DFT results

1. Sr2ScHfO6 (C2/m): r²SCAN N_4d(E_F) of Sr in states/(eV·Sr atom) 0.073, N_3d(E_F) of Sc in states/(eV·Sc atom) 0.029, N_5d(E_F) of Hf in states/(eV·Hf atom) 0.021, N_2p(E_F) of O in states/(eV·O atom) 1.02